First-principles data

[DFT (r2SCAN)] trigonal Al3HfMn8 (No. 156): Drude plasma frequency = 1.19 eV, r.m.s. Fermi speed = 1.07 ×10⁵ m/s, ρ0λ product = 40.5 ×10⁻¹⁶ Ω m², plasma frequency along the direction where it is lowest = 1.14 eV, maximum plasma energy ħω_p = 1.28 eV, electrical resistivity times electron mean free path (ρ·λ) for transport along the best axis = 37.2 ×10⁻¹⁶ Ω m²